Task: estimate the r²SCAN result for Tl2CuBrCl2 in Cmmm.
Answer: unit cell volume (12 atoms) 340.3 Å³

Q: What does HSE give for AlCo in Pnma?
A: The unit cell volume (Z = 4) is 92.36 Å³ and the volume per atom is 11.54 Å³.

Q: What does r2SCAN+rVV10 give for Zr₃Hf₂S₇Se₃ in Cm?
A: The unit cell volume (30 atoms) is 706.5 Å³.

Q: What does r²SCAN give for palladium monohydride in Pbam?
A: The unit cell volume is 149.3 Å³, the number of formula units Z is 8 and the volume per atom is 9.330 Å³.